First-principles data

With r2SCAN+rVV10, we obtain for CuBaSb [P6₃/mmc] a unit-cell volume of 172.2 Å³, a number of formula units Z of 2 and a volume per atom of 28.70 Å³.
Calculations on Ir₂Ru₂Ni [C2/c] with r²SCAN yield a cell volume of 265.6 Å³ and a number of atoms in the cell of 20.
Calculations on Cr2V3Se6 [R3] with r²SCAN yield a conventional cell volume (hexagonal axes, 33 atoms) of 635.9 Å³.
With PBE+U, we obtain for Fe2Mo3O12 [Pm] a volume of the conventional unit cell (17 atoms) of 363.5 Å³.